DFT results

NiCo8 in I4/mmm, #139 by r²SCAN+rVV10 -> net magnetic moment 15.45 μB/formula unit
Nb4In2C3 in P-3m1 by r²SCAN+rVV10 -> net magnetic moment 0.00 μB/formula unit
Be3MgS4 in I-42m, #121 by r²SCAN+rVV10 -> net magnetic moment 0.00 μB/formula unit
MnMo2S2Se4 in P3m1, #156 by r²SCAN-L (remark: not the ground state) -> net magnetic moment 2.67 μB/formula unit
MoPdBa2Te4 in P63/m, #176 by r2SCAN (remark: the magnetic order is undecided) -> net magnetic moment 0.3 μB/formula unit
Ga11Os25Hf19 in I4, #79 by r2SCAN -> net magnetic moment 0.00 μB/formula unit
LiEu2CN2Br3 in Fd-3m, #227 by r2SCAN -> net magnetic moment 14.00 μB/formula unit
MnAgSe2 in R3m, #160 by optPBE-vdW (remark: not the ground state) -> net magnetic moment 3.77 μB/formula unit
NiI2 in Pnnm, #58 by r²SCAN+rVV10 -> net magnetic moment 0.00 μB/formula unit
Sc8SrAs4Se6 in P2/m, #10 by r2SCAN -> net magnetic moment 0.00 μB/formula unit
BiCsF6 in R-3, #148 by r2SCAN -> net magnetic moment 0.00 μB/formula unit
FeYSrBaO6 in F-43m, #216 by HSE06 (remark: another spin order may be lower) -> net magnetic moment 3.0 μB/formula unit
1T-HfTe2 by rev-vdW-DF2 -> net magnetic moment 0.00 μB/formula unit
OsGe2 in C2/m, #12 by r²SCAN+rVV10 -> net magnetic moment 0.00 μB/formula unit
NiCsC2N2Br in I4/mmm, #139 by r2SCAN (remark: other calculations of this phase find no net moment) -> net magnetic moment 1.00 μB/formula unit
SnCa2S4 in Cm, #8 by r²SCAN+rVV10 -> net magnetic moment 0.00 μB/formula unit
FeY in Pnma, #62 by PBEsol -> net magnetic moment 0.00 μB/formula unit
Pt5HgBa12O18 in P-1, #2 by HSE06 -> net magnetic moment 0.00 μB/formula unit
Ti2V2Co in I4/mmm by r2SCAN (remark: the magnetic order is undecided) -> net magnetic moment 0.00 μB/formula unit
Ti4Ga3C6 in P63/mmc by r2SCAN -> net magnetic moment 0.00 μB/formula unit
TiZr3O in Pm-3m, #221 by r2SCAN -> net magnetic moment 0.00 μB/formula unit
Re2Ti2SrBa3O12 in Pn-3m, #224 by r2SCAN -> net magnetic moment 0.00 μB/formula unit
AlCo2Cu4 in P1 by PBEsol (remark: another spin order may be lower) -> net magnetic moment 2.31 μB/formula unit
Tb2GeSi in Amm2 by PBEsol (remark: 4f moments left out) -> net magnetic moment 0.00 μB/formula unit
Fe2MoB4 in Immm, #71 by r2SCAN (remark: other calculations of this phase find no net moment) -> net magnetic moment 2.41 μB/formula unit
FeMnLiF6 in P321, #150 by r²SCAN+U -> net magnetic moment 0.00 μB/formula unit
Sn3PbNiBa in Cmcm, #63 by r2SCAN -> net magnetic moment 0.00 μB/formula unit
Cu2BaO2 in I41/amd, #141 by r2SCAN -> net magnetic moment 0.00 μB/formula unit
DyNi4In6 in I-42m by r2SCAN (remark: 4f moments left out) -> net magnetic moment 0.00 μB/formula unit
Ti3RhBa4O12 in P3m1, #156 by r2SCAN -> net magnetic moment 1.0 μB/formula unit
NiIrBa2O6 in Fm-3m, #225 by PBEsol (remark: other calculations of this phase find no net moment) -> net magnetic moment 4.90 μB/formula unit
LiZr2Tl in P4/mmm by r2SCAN -> net magnetic moment 0.00 μB/formula unit